barium orthogermanate [P2$_{1}$/c]; r2SCAN; vibrational Helmholtz energy A$_{vib}$ at 50 K: 53 meV per atom; vibrational Helmholtz energy A$_{vib}$ at 100 K: 49 meV per atom; vibrational Helmholtz energy A$_{vib}$ at 200 K: 34 meV per atom; vibrational Helmholtz energy A$_{vib}$ at 298 K: 9 meV per atom; vibrational Helmholtz energy A$_{vib}$ at 600 K: -104 meV per atom; vibrational Helmholtz energy A$_{vib}$ at 1000 K: -311 meV per atom
Pt$_{2}$VS$_{6}$ [P$\bar{1}$]; r²SCAN+rVV10; vibrational Helmholtz energy A$_{vib}$ at 50 K: 45 meV per atom; vibrational Helmholtz energy A$_{vib}$ at 100 K: 42 meV per atom; vibrational Helmholtz energy A$_{vib}$ at 200 K: 29 meV per atom; vibrational Helmholtz energy A$_{vib}$ at 298 K: 7 meV per atom; vibrational Helmholtz energy A$_{vib}$ at 600 K: -103 meV per atom; vibrational Helmholtz energy A$_{vib}$ at 1000 K: -307 meV per atom
chondrodite Mg$_{5}$Si$_{2}$O$_{8}$F$_{2}$; r2SCAN; vibrational Helmholtz energy A$_{vib}$ at 50 K: 82 meV per atom; vibrational Helmholtz energy A$_{vib}$ at 100 K: 82 meV per atom; vibrational Helmholtz energy A$_{vib}$ at 200 K: 77 meV per atom; vibrational Helmholtz energy A$_{vib}$ at 298 K: 65 meV per atom; vibrational Helmholtz energy A$_{vib}$ at 600 K: -3 meV per atom; vibrational Helmholtz energy A$_{vib}$ at 1000 K: -148 meV per atom
magnesium indium selenide [R$\bar{3}$m]; r²SCAN+rVV10; vibrational Helmholtz energy A$_{vib}$ at 50 K: 26 meV per atom; vibrational Helmholtz energy A$_{vib}$ at 100 K: 21 meV per atom; vibrational Helmholtz energy A$_{vib}$ at 200 K: -2 meV per atom; vibrational Helmholtz energy A$_{vib}$ at 298 K: -37 meV per atom; vibrational Helmholtz energy A$_{vib}$ at 600 K: -185 meV per atom; vibrational Helmholtz energy A$_{vib}$ at 1000 K: -442 meV per atom
ordered ZnSn$_{0.5}$Si$_{0.5}$N$_{2}$ [Pmn2$_{1}$]; r2SCAN; vibrational Helmholtz energy A$_{vib}$ at 50 K: 79 meV per atom; vibrational Helmholtz energy A$_{vib}$ at 100 K: 78 meV per atom; vibrational Helmholtz energy A$_{vib}$ at 200 K: 71 meV per atom; vibrational Helmholtz energy A$_{vib}$ at 298 K: 57 meV per atom; vibrational Helmholtz energy A$_{vib}$ at 600 K: -20 meV per atom; vibrational Helmholtz energy A$_{vib}$ at 1000 K: -174 meV per atom
Ba$_{2}$SrSi$_{6}$O$_{12}$N$_{2}$ [P$\bar{3}$]; r2SCAN; vibrational Helmholtz energy A$_{vib}$ at 50 K: 90 meV per atom; vibrational Helmholtz energy A$_{vib}$ at 100 K: 88 meV per atom; vibrational Helmholtz energy A$_{vib}$ at 200 K: 80 meV per atom; vibrational Helmholtz energy A$_{vib}$ at 298 K: 65 meV per atom; vibrational Helmholtz energy A$_{vib}$ at 600 K: -12 meV per atom; vibrational Helmholtz energy A$_{vib}$ at 1000 K: -165 meV per atom
Y2(CN2)3 [R-3c]; r2SCAN; vibrational Helmholtz energy A$_{vib}$ at 50 K: 108 meV per atom; vibrational Helmholtz energy A$_{vib}$ at 100 K: 106 meV per atom; vibrational Helmholtz energy A$_{vib}$ at 200 K: 97 meV per atom; vibrational Helmholtz energy A$_{vib}$ at 298 K: 81 meV per atom; vibrational Helmholtz energy A$_{vib}$ at 600 K: 2 meV per atom; vibrational Helmholtz energy A$_{vib}$ at 1000 K: -151 meV per atom
UFe4Al8 [I4/mmm]; r2SCAN; vibrational Helmholtz energy A$_{vib}$ at 50 K: 45 meV per atom; vibrational Helmholtz energy A$_{vib}$ at 100 K: 43 meV per atom; vibrational Helmholtz energy A$_{vib}$ at 200 K: 32 meV per atom; vibrational Helmholtz energy A$_{vib}$ at 298 K: 11 meV per atom; vibrational Helmholtz energy A$_{vib}$ at 600 K: -93 meV per atom; vibrational Helmholtz energy A$_{vib}$ at 1000 K: -289 meV per atom
ordered Sc$_{2}$Te$_{2.5}$S$_{0.5}$ [C2/m]; r²SCAN+rVV10; vibrational Helmholtz energy A$_{vib}$ at 50 K: 26 meV per atom; vibrational Helmholtz energy A$_{vib}$ at 100 K: 21 meV per atom; vibrational Helmholtz energy A$_{vib}$ at 200 K: -2 meV per atom; vibrational Helmholtz energy A$_{vib}$ at 298 K: -36 meV per atom; vibrational Helmholtz energy A$_{vib}$ at 600 K: -185 meV per atom; vibrational Helmholtz energy A$_{vib}$ at 1000 K: -441 meV per atom
Sc$_{6}$NbO$_{12}$ [R$\bar{3}$]; r2SCAN; vibrational Helmholtz energy A$_{vib}$ at 50 K: 63 meV per atom; vibrational Helmholtz energy A$_{vib}$ at 100 K: 62 meV per atom; vibrational Helmholtz energy A$_{vib}$ at 200 K: 53 meV per atom; vibrational Helmholtz energy A$_{vib}$ at 298 K: 37 meV per atom; vibrational Helmholtz energy A$_{vib}$ at 600 K: -48 meV per atom; vibrational Helmholtz energy A$_{vib}$ at 1000 K: -218 meV per atom
SrGa2P2 [R-3m]; r2SCAN; vibrational Helmholtz energy A$_{vib}$ at 50 K: 36 meV per atom; vibrational Helmholtz energy A$_{vib}$ at 100 K: 33 meV per atom; vibrational Helmholtz energy A$_{vib}$ at 200 K: 16 meV per atom; vibrational Helmholtz energy A$_{vib}$ at 298 K: -10 meV per atom; vibrational Helmholtz energy A$_{vib}$ at 600 K: -135 meV per atom; vibrational Helmholtz energy A$_{vib}$ at 1000 K: -358 meV per atom
RBBF [R$\bar{3}$c]; r2SCAN; vibrational Helmholtz energy A$_{vib}$ at 50 K: 97 meV per atom; vibrational Helmholtz energy A$_{vib}$ at 100 K: 95 meV per atom; vibrational Helmholtz energy A$_{vib}$ at 200 K: 85 meV per atom; vibrational Helmholtz energy A$_{vib}$ at 298 K: 70 meV per atom; vibrational Helmholtz energy A$_{vib}$ at 600 K: -6 meV per atom; vibrational Helmholtz energy A$_{vib}$ at 1000 K: -158 meV per atom